MACE-MPA-0 (machine-learned potential) predicts that tetragonal manganese aluminum silicide (MnAlSi) (P4/nmm, no. 129) has a shear modulus (Hill average) of 53.90 GPa, a Young's modulus (Hill average) of 140.4 GPa, an elastic constant C11 of 179.5 GPa, an elastic constant C12 of 54.59 GPa, an elastic constant C13 of 95.26 GPa and an elastic constant C33 of 256.0 GPa.
r2SCAN predicts that rhombohedral cesium calcium magnesium fluoride (Cs4CaMg3F12) (R-3m, no. 166) (temp. 600 K) has a median free path (heat carriers) of 11 nm, a median speed (heat carriers) of 2.2 km/s and a median lifetime (heat carriers) of 4.7 ps.
r²SCAN+U predicts that tetragonal CrSnSbO6 (P42nm, no. 102) has a rms displacement at 298 K (Cr, c) of 0.048 Å, a rms displacement at 298 K (Cr, perpendicular to c) of 0.055 Å, a rms displacement at 298 K (Sn, c) of 0.046 Å, a rms displacement at 298 K (Sn, perpendicular to c) of 0.055 Å, a rms displacement at 298 K (Sb, c) of 0.044 Å and a rms displacement at 298 K (Sb, perpendicular to c) of 0.051 Å.
r2SCAN gives a neutral Mg vacancy in half-Heusler MgNiBi (F-43m) (Mg-rich) a unrelaxed formation energy of 1.77 eV and a change of net moment of 0.0 μB.
r2SCAN gives BePbZn2S4 (I-42m) a mean electron effective mass of 0.75 m_e.
rSCAN gives tetragonal intermetallic Hf3Pt4 (I4/mmm, no. 139) (remark: doubtful: it includes the strain energy of another functional's geometry) a formation energy of -1.1 eV/atom.
r²SCAN+U gives spherocobaltite (CoCO3) (temp. 300 K) a frequency below which heat is carried in 100 nm grains (50%) of 127 cm-1 and a frequency below which heat is carried in 100 nm grains (90%) of 249 cm-1.
HSE06 gives a complex of N incorporated on the S sublattice and Cl incorporated on the S sublattice in 2H-WS2 a binding energy (positive if they attract) (Cl_S(+1) + N_S(-1) → Cl_S–N_S(0)) of 0.78 eV.